Computed values

1. yttrium hafnium niobium nitride Y2HfNbN4 (No. 10): r2SCAN imaginary part of the interband dielectric function at 3 eV 3.2, imaginary part of the interband dielectric function at 5 eV 3.6
2. gold indium telluride AuInTe2 (No. 122): r2SCAN+rVV10 formation energy per atom -0.24 eV atom⁻¹
3. Al(111) in contact with MgO(001): r2SCAN+rVV10 (remark: this method failed a lab check: a work of adhesion's change between two substrates) work of separation (WoS) 0.56 J m-2, Wad (capped at 2γ_metal) 0.56 J m-2, contact angle θ 117 degrees
4. Pb2TeO5 (No. 15): r2SCAN modulus of rigidity 35.3 GPa, Young's modulus (Y) 92.4 GPa, Poisson's ratio 0.31, mass density 8.70 g/cm3, bulk modulus B 78.0 GPa, A^U 0.91 [experiment: density = 8.806 g/cm³ (ottoite, calculated from X-ray cell)]
5. Fe5B2P (No. 140): r2SCAN iron 3d density of states at the Fermi energy per eV per iron atom 0.76, boron 2p density of states at the Fermi energy per eV per boron atom 0.16, phosphorus 3p density of states at the Fermi energy per eV per phosphorus atom 0.19
6. ordered Cs2SbI0.5Br0.5Cl5 (No. 123): HSEsol net magnetic moment μ 0.00 μ_B/atom
7. calcium lanthanum aluminum oxide CaLaAl3O7 (No. 4): r2SCAN modulus of rigidity 56 GPa, Young's modulus (Y) 145 GPa
8. GeBi2Se4 (No. 166): GFN1-xTB (tight binding) Hill shear modulus 21.33 GPa, isotropic Young's modulus in the Voigt–Reuss–Hill (VRH) scheme 56.74 GPa, C11 99.08 GPa, C12 40.27 GPa, C13 41.85 GPa, C33 65.11 GPa
9. Ba2LaFe3O9 (P-3m1), (01-12) surface, ending in half a plane of O over BaFeO, from the bulk band edges: HSE06 surface electron affinity χ 4.99 eV
10. RbScGeCl6 (No. 149), (10-10) plane strained biaxially by -2.25%, remaining dimensions unchanged: PBEsol lowest optical-branch frequency at the BZ center (negative for an imaginary mode) 16.55 cm^-1
11. potassium lead neptunium sulfide K2PbNpS4 (No. 10): r2SCAN+rVV10 shifted to the HSE06 gap n∞ 2.37, electronic part of the relative permittivity (εel) 5.59, refractive index at 589 nm 2.61, long-wavelength Δn 0.266, optical anisotropy Δn (589 nm) 0.441, direct-transition absorption onset at α = 1 × 10⁴ cm⁻¹ 1.99 eV
12. I4/mmm Ca2ZnN2(001) on Pbcn BiVO4(010): r2SCAN+rVV10 with HSE06 band edges valence band offset Ev(Ca2ZnN2) − Ev(BiVO4) 2.76 eV
13. La3In2Ga intermetallic (No. 164): PBEsol volume per atom 28.3 Å3/atom
14. Sr2Zn5Sn3 intermetallic (No. 99): r2SCAN C_abs/V of a small sphere in water (400–700 nm) 12 μm²/μm³, C_abs/V of a small sphere in water (700–1350 nm) 6.2 μm²/μm³
15. CoPd2ZrO6 (P-1): r2SCAN mass density 6.73 g/cm3, formation energy with respect to competing phases 101 meV per atom, cohesive energy per atom 5.16 eV atom⁻¹
16. Cd2ZnTe2Se (No. 36): r2SCAN and r2SCAN+rVV10 (remark: signs depend on the cell's orientation) electronic contribution to the electro-optic coefficient r33 3.71 pm/V, electronic contribution to the electro-optic coefficient r13 -1.58 pm/V, electronic contribution to the electro-optic coefficient r23 -1.58 pm/V, electronic contribution to the electro-optic coefficient r42 -1.57 pm/V, electronic contribution to the electro-optic coefficient r51 -1.61 pm/V
17. K2CoBr4 (P21/m): r2SCAN+U+rVV10 (remark: has imaginary modes) softest phonon mode frequency (negative if unstable) -22 cm^-1, frequency of the highest phonon mode 262 cm^-1, highest Γ-point LO phonon wavenumber 262 cm^-1
18. scandium manganese silver carbide Sc2MnAgC (No. 123), uniaxial [001] strain of +1%: r2SCAN+rVV10 net magnetic moment μ 0.00 μ_B/atom
19. barium strontium rhenium oxide Ba3SrRe2O9 (No. 176): r2SCAN shifted to the HSE06 gap ordinary-ray index of refraction at a wavelength of 589 nm 1.36, refractive index n in the crystallographic c direction at λ = 589 nm 0.02
20. B in place of Si at the interface of C49-TiSi2(021) on Si(110), 0.6×10¹⁴ per cm²: r2SCAN (remark: an idealized interface; this method failed its lab check) ΔφBn, doped minus clean interface 0.15 eV
21. Hg3ZrSe2Cl6 (No. 14): r2SCAN+rVV10 calculated direct band gap 3.29 eV, calculated energy gap including spin-orbit interaction 3.05 eV
22. Ca2Nb2O7(110) grown on AlSb(110): r2SCAN+rVV10 work of interfacial separation 0.556 J m-2, minimum atom–atom distance between film and substrate 1.78 Å
23. YCo3Zn2 intermetallic (No. 191): r2SCAN principal component of the electric field gradient at the yttrium site -0.23 ×10²¹ V/m², EFG asymmetry parameter η at the Y site 0.00, principal component of the electric field gradient at the cobalt site -1.40 ×10²¹ V/m², EFG asymmetry parameter η at the Co site 0.92, magnitude of CQ(Co) 14.2 MHz, highest nuclear quadrupole resonance frequency of cobalt 2.77 MHz
24. C3H12AlN (No. 160), under an applied pressure of 3 GPa: HSE06+BSE binding energy of the lowest zero-momentum exciton 1.620 eV, photon energy of the first optically allowed exciton resonance 5.207 eV, index of refraction n at a wavelength of 589 nm accounting for electron-hole attraction 1.759